Simulation summary

At the r2SCAN level, BaCd2Sb2 (#164) shows a net moment per formula unit of 0.00 μB.

According to HSE06, ZrFe4Si2 (#136) (remark: other calculations of this phase find no net moment) has a magnetic moment per formula unit of 10.26 μB.

According to r²SCAN+rVV10, TlPbSCl (P-1) has a magnetic moment of 0.00 μB/formula unit.

According to r2SCAN, Na2NiAl10O17 (#160) has a net magnetic moment of 0.00 μB/formula unit.

According to PBEsol+SOC, IrNi3 (#12) has a total spin moment per formula unit of 1.6 μB.

According to r2SCAN, SiTe3 (#62) has a total magnetic moment of 0.00 μB/formula unit.

According to r²SCAN+rVV10, Pr2TiO5 (#62) (remark: 4f moments left out) has a net moment per formula unit of 0.00 μB.

According to PBEsol+SOC, HfFe2Ni3 (Imm2) (remark: another spin order may be lower) has a magnetic moment of 5.44 μB per formula unit.

According to r2SCAN, Zr7Co2Se2 (Imm2) has a net moment of 0.00 μB/formula unit.

According to r2SCAN, In3Ti2SnO6 (#12) (remark: another spin order may be lower) has a net magnetic moment per formula unit of 1.45 μB.

At the PBE level, sodium alanate (NaAlH4) (#215) shows a magnetic moment of 0.00 μB per formula unit.

According to r²SCAN+rVV10, TiNb2S4 (#51) has a magnetic moment of 0.00 μB/formula unit.